{"compound": "Cd₇ZnTe₈", "space_group": "F4̄3m", "system": "cadmium-on-zinc antisite, Δμ at the growth limit of lowest defect ΔH_f", "method": "r²SCAN+rVV10 with HSE06 band edges", "remark": "Its formation energy is below zero at every Fermi level, so either the crystal takes up this defect in bulk, or a competing phase that would limit it isn't listed", "formation energy with Fermi level in mid gap [eV]": -0.13}
{"compound": "Sr₂SnO₄(100) surface", "space_group": "P4₂/ncm", "system": "outermost layer half a layer of O, subsurface O", "method": "r2SCAN", "calculated gap at face [eV]": 2.85}
{"compound": "InSn₃Bi", "space_group": "Pnma", "method": "r²SCAN+rVV10", "nearest neighbours (In–Sn) [Å]": 3.13, "nearest neighbours (In–Bi) [Å]": 3.15, "nearest neighbours (Sn–Sn) [Å]": 3.16}
{"compound": "KHSeO₃", "space_group": "P1̄", "method": "r2SCAN", "nearest neighbours (H–O) [Å]": 1.00, "nearest neighbours (Se–O) [Å]": 1.66, "nearest neighbours (K–O) [Å]": 2.77}
{"compound": "Rb₂SnBrI₃", "space_group": "I4mm", "method": "LDA", "calculated band gap [eV]": 0.92}
{"compound": "SbInF₆", "space_group": "R3̄", "method": "r2SCAN", "remark": "doubtful", "density [g/cm³]": 4.426, "lattice constant a [Å]": 5.488, "lattice constant c [Å]": 15.13}
{"compound": "Fr2HgF5", "space_group": "P4/mmm", "method": "r2SCAN", "energy above hull [meV/atom]": 0.0, "density [g/cm³]": 6.23, "formation energy with spin-orbit coupling [eV/atom]": -2.165}
{"compound": "CrNi₆Al", "space_group": "P4/mmm", "method": "r2SCAN", "states at the Fermi level [per eV per atom]": 0.89}
{"compound": "Zr₃SnO₈", "space_group": "P4̄3m", "method": "r²SCAN shifted to the HSE06 gap", "onset of direct absorption at 10 per μm [eV]": 5.98, "direct absorption at 589 nm [per μm]": 0.00, "efficiency of an ideal solar cell 0.5 μm thick by direct absorption [%]": 0.0}
{"compound": "Gd(SeO₃)Cl", "space_group": "Pnma", "method": "r2SCAN", "isochoric specific heat at 298 K [J/(g K)]": 0.380}
{"compound": "Ca₅Si₂O₈(CO₃)", "space_group": "P2₁/c", "system": "nitrogen substitutional on oxygen, 4e site (0.26, 0.7, 0.21)", "method": "r²SCAN with HSE06 band edges", "remark": "further charges may be stable", "transition level above valence band (0/-1) [eV]": 2.09, "transition level below conduction band (0/-1) [eV]": 4.30}
{"compound": "LiInAs", "space_group": "P-3m1", "method": "r2SCAN", "energy above hull [meV/atom]": 0.0, "cohesive energy [eV/atom]": 2.85, "density [g/cm³]": 4.76}
{"compound": "BaGeTe₂", "space_group": "R3̄m", "method": "r2SCAN", "volume [Å³/atom]": 35.1}
{"compound": "ZnBeTe₂", "space_group": "Pmn2₁", "system": "tellurium-on-zinc antisite, Δμ at the growth limit of lowest defect ΔH_f", "method": "r²SCAN+rVV10 with HSE06 band edges", "formation energy with Fermi level in mid gap [eV]": 2.10}
{"compound": "Cu₂La₂Sb₂N", "space_group": "I4/mmm", "method": "r2SCAN", "formation energy [eV/atom]": -0.63}
{"compound": "KNaMoO₂F₄", "space_group": "P4/nmm", "method": "r2SCAN", "field gradient Vzz (F) [×10²¹ V/m²]": -8.65, "field gradient's asymmetry (F)": 0.80}